Calculated properties

the Bethe-Salpeter equation for an X-ray absorption spectrum (on r2SCAN's bands) gives Sn2OF5 [C2/m] a BSE absorption cross-section at the first O K-edge peak of 3.08 Mb.